Y2Zr2Se3S3 (Pm) by DFT-r2SCAN (remark: doubtful) -> density of states within about 0.2 eV of the Fermi level 0.267 states/eV per atom
Zn2Au (Pnma) by DFT-r2SCAN -> wavelength (dip in reflectance) 540 nm, reflectance (dip in reflectance) 58 %
MnNd2O4 (I4/mmm), in the Nd2CuO4 lattice by DFT-r2SCAN (remark: doubtful: a control may not isolate what it is meant to, or may not be quite as described) -> density of states within about 0.2 eV of the Fermi level 1.348 states/eV per atom, spin polarisation near the Fermi level 83.39 %, largest spin moment on one atom 4.182 μB
Li4Ba4MgB30 (P4/m) by DFT-r2SCAN -> density 3.88 g/cm³, cohesive energy 5.54 eV/atom, states at Fermi level 0.07 per eV per atom
Co2Cu2Ag3Al (P4mm) by PBEsol+DMFT -> largest lasting moment of a d shell in the paramagnet 1.600 μB, largest instantaneous moment of a d shell 1.836 μB
calcite-type AlBO3 (R-3c) by DFT-r2SCAN -> bulk over shear modulus 1.48, longitudinal sound speed 10.9 km/s, transverse sound speed 6.52 km/s, mean sound speed 7.22 km/s, Debye temperature 1078 K, minimum lattice thermal conductivity 3.4 W/(m K)
Ba2Pd6BSb (R-3m) by DFT-r2SCAN -> bulk modulus 88 GPa
SnMgAcBr (R-3m) by r²SCAN+rVV10 shifted to the HSE06 gap -> refractive index at 589 nm (across c) 4.80, refractive index at 589 nm (along c) 4.32
Ga2Au2ScSr (P-3m1) by DFT-r2SCAN -> electrons per atom (filled shells, Sc 3d) 1.9, band centre from the Fermi level (filled shells, Sc 3d) -2.23 eV, electrons per atom (filled shells, Au 5d) 9.6, band centre from the Fermi level (filled shells, Au 5d) -5.06 eV, electrons per atom (filled shells, Ga 4s) 1.4, band centre from the Fermi level (filled shells, Ga 4s) -6.41 eV
C4H4BrCsN2O3 (P21/c) by r²SCAN+rVV10 -> rms displacement at 298 K (Cs, a) 0.149 Å, rms displacement at 298 K (Cs, b) 0.143 Å, rms displacement at 298 K (Cs, c) 0.155 Å, rms displacement at 298 K (C, a) 0.138 Å, rms displacement at 298 K (C, b) 0.146 Å, rms displacement at 298 K (C, c) 0.150 Å
Cu3Sc2Ca (P4/mmm) by DFT-r2SCAN -> interband ε2 (0.5 eV) 73, interband ε2 (0.75 eV) 42, interband ε2 (1 eV) 15, interband ε2 (1.25 eV) 8.3, interband ε2 (1.5 eV) 7.9, interband ε2 (2 eV) 8.2
ZnCd3O4 (Pmn21) by r²SCAN + SOC (remark: The undoped crystal's own electrons and holes change the coefficient by 10 μV/K or more up to 10¹⁸ per cm³ at 300 K, up to 10¹⁹ at 600 K and up to 10²⁰ at 900 K, and the second set's often at heavier doping and lower temperature too. Those values, of which some even have their sign reversed, hang on the gap, and on giving electrons and holes the same relaxation time. r2SCAN usually makes a gap too narrow. HSE06 gives these bands a gap of 1.29 eV) -> undoped Seebeck coefficient (c, 300 K) -391 μV/K, undoped Seebeck coefficient (c, 600 K) -199 μV/K, undoped Seebeck coefficient (c, 900 K) -147 μV/K